LDA predicts that interstitial Co in Zr3O (space group R32) has an E_bind (single Co interstitial) of -1.04 eV, a partial atomic volume of a single added Co atom of 11.0 Å3 and a difference in total cell magnetic moment (with minus without one interstitial Co atom) of 0.00 μ_B.